[r²SCAN] tetragonal LaPtCuSn2 (I-4m2): plasma frequency = 5.17 eV, square root of the mean-square Fermi velocity = 7.86 ×10⁵ m/s, ρ·λ = 15.0 ×10⁻¹⁶ Ω m², lowest plasma frequency ω_p = 4.80 eV, max. plasma freq. = 5.83 eV, electrical resistivity times electron mean free path (ρ·λ) for transport along the best axis = 11.9 ×10⁻¹⁶ Ω m²
[r²SCAN] AgIn12Bi3 (P4/mmm): plasma frequency = 6.12 eV, square root of the mean-square Fermi velocity = 9.46 ×10⁵ m/s, ρ·λ = 13.3 ×10⁻¹⁶ Ω m², lowest plasma frequency ω_p = 4.10 eV, max. plasma freq. = 6.91 eV, electrical resistivity times electron mean free path (ρ·λ) for transport along the best axis = 10.7 ×10⁻¹⁶ Ω m²
[r²SCAN] monoclinic Ba3Pd3Au (C2/m): plasma frequency = 2.19 eV, square root of the mean-square Fermi velocity = 4.21 ×10⁵ m/s, ρ·λ = 45.7 ×10⁻¹⁶ Ω m², lowest plasma frequency ω_p = 1.59 eV, max. plasma freq. = 2.64 eV, electrical resistivity times electron mean free path (ρ·λ) for transport along the best axis = 33.3 ×10⁻¹⁶ Ω m²
[r²SCAN] hexagonal ZrPdAl (P63/mmc): plasma frequency = 4.91 eV, square root of the mean-square Fermi velocity = 5.50 ×10⁵ m/s, ρ·λ = 11.6 ×10⁻¹⁶ Ω m², lowest plasma frequency ω_p = 2.94 eV, max. plasma freq. = 7.42 eV, electrical resistivity times electron mean free path (ρ·λ) for transport along the best axis = 5.32 ×10⁻¹⁶ Ω m²